Calculated properties

| Formula | Space group | Functional | Result |
|---|---|---|---|
| HfTi$_2$C$_3$ | No. 71 | r2SCAN | unit cell volume 131.8 Å³; number of formula units Z 2 |
| Ag$_5$AlS$_4$ | No. 40 | r²SCAN+rVV10 | unit cell volume 795.6 Å³; number of atoms in the cell 40 |
| half-Heusler TiCoAs | F-43m | PET-OMAD-S (machine-learned potential) | unit cell volume 170.3 Å³; number of atoms in the cell 12; volume per atom 14.19 Å³ |
| WAu$_7$ | No. 229 | PET-OMat-S (machine-learned potential) | volume of the conventional unit cell 285.0 Å³; number of atoms in the cell 16; volume per atom 17.81 Å³ |